Computed values

We ran DFT-r2SCAN on cubic CaPdAuBi (F-43m, cubic) (remark: elastically unstable) and found that its density is 10.6 g cm⁻³.
When orthorhombic RuPdAlGa (Pmmm, orthorhombic) is calculated with DFT-r2SCAN, the density is 9.236 g cm⁻³, the nearest-neighbor distance averaged over all atoms is 2.605 Å, the lattice parameter along the a axis is 3.080 Å, the length of lattice vector b is 4.202 Å, the length of lattice vector c is 4.226 Å and the avg. NN distance at the Al site (14 neighbors) is 2.783 Å.
We ran DFT-r2SCAN on cubic Cd6SnO8 (Fm-3m, cubic) and found that its density is 7.44 g cm⁻³, its decomposition energy (negative if stable) is 15 meV atom⁻¹ and its crystal binding energy relative to isolated atoms is 3.54 eV atom⁻¹.
We ran r2SCAN+rVV10 on orthorhombic Ba2SnSbSe5 (Cmc2_1, orthorhombic) and found that its density is 5.52 g cm⁻³.
We ran r2SCAN+rVV10 on Tl3TaS4 (I-43m) and found that its density is 6.82 g cm⁻³, its decomposition energy (negative if stable) is -36 meV atom⁻¹ and its crystal binding energy relative to isolated atoms is 4.23 eV atom⁻¹.
When Mg3SeS2 (Immm) is calculated with r2SCAN+rVV10, the density is 3.25 g cm⁻³, the decomposition energy (negative if stable) is 11 meV atom⁻¹ and the crystal binding energy relative to isolated atoms is 4.00 eV atom⁻¹.
When 1T'-molybdenum ditelluride is calculated with r2SCAN+rVV10, the density is 7.46 g cm⁻³, the decomposition energy (negative if stable) is 15 meV atom⁻¹, the crystal binding energy relative to isolated atoms is 3.96 eV atom⁻¹ and the density of states at the Fermi level is 0.21 per eV per atom. In experiments on MoTe2 (P21/m), the density is 7.67 g/cm³ (β, monoclinic). In experiments on MoTe2 (P63/mmc), the cohesive energy is 4.05 eV per atom (heats of formation).
We ran r2SCAN+rVV10 on orthorhombic NbNi2As3 (Pnma, orthorhombic) and found that its density is 7.99 g cm⁻³, its decomposition energy (negative if stable) is 41 meV atom⁻¹, its crystal binding energy relative to isolated atoms is 4.74 eV atom⁻¹ and its density of states at the Fermi level is 0.33 per eV per atom.
When trigonal TlHf2AsSe2 (P-3m1, trigonal) is calculated with r2SCAN+rVV10, the density is 9.19 g cm⁻³, the crystal binding energy relative to isolated atoms is 5.16 eV atom⁻¹ and the density of states at the Fermi level is 0.47 per eV per atom.
We ran DFT-r2SCAN on Al2Te3 (C2/c) and found that its density is 5.205 g cm⁻³, its nearest-neighbor distance averaged over all atoms is 2.725 Å, its lattice parameter along the a axis is 7.006 Å, its length of lattice vector b is 12.25 Å, its length of lattice vector c is 6.852 Å and its conventional-cell β is 108.6 degrees. As measured, Al2Te3 (defect wurtzite) has a density of 4.5 g/cm³.
When orthorhombic ErO(NO3) (Aem2, orthorhombic) is calculated with DFT-r2SCAN, the density is 5.44 g cm⁻³ and the decomposition energy (negative if stable) is 21 meV atom⁻¹.
When tetragonal CaSiP2 (I-42d, tetragonal) is calculated with r2SCAN+rVV10, the density is 2.53 g cm⁻³, the decomposition energy (negative if stable) is 29 meV atom⁻¹ and the crystal binding energy relative to isolated atoms is 4.34 eV atom⁻¹.
We ran r2SCAN+rVV10 on rhombohedral BTO and found that its density is 6.03 g cm⁻³, its decomposition energy (negative if stable) is -49 meV atom⁻¹ and its crystal binding energy relative to isolated atoms is 6.63 eV atom⁻¹. In experiments on BaTiO3 (phase not stated), the density is 6.02 g/cm³ (with 0.45 wt% Fe2O3).
When monoclinic RbNaZn2Se3 (C2/m, monoclinic) (spin-paired calculation) is calculated with DFT-r2SCAN, the density is 4.15 g cm⁻³ and the crystal binding energy relative to isolated atoms is 2.81 eV atom⁻¹.
When trigonal Sn2As2Se5 (P-3m1, trigonal) is calculated with r2SCAN+rVV10, the density is 5.88 g cm⁻³.
We ran r2SCAN+rVV10 on MgIn2S4 (Fd-3m) and found that its density is 4.07 g cm⁻³, its decomposition energy (negative if stable) is -10 meV atom⁻¹ and its crystal binding energy relative to isolated atoms is 3.83 eV atom⁻¹. As measured, MgIn2S4 (Fd-3m) has a density of 4.132 g/cm³ (spinel, X-ray density).